Computed values

When Pt6Fe2MnMg3 [Cmmm] is calculated with DFT-r2SCAN (remark: not the ground state), the energy of formation is -0.66 eV per atom.

When TiAgScSe4 [Imma] is calculated with SCAN+rVV10 (remark: doubtful: it includes the strain energy of another functional's geometry), the energy of formation is -1.23 eV per atom.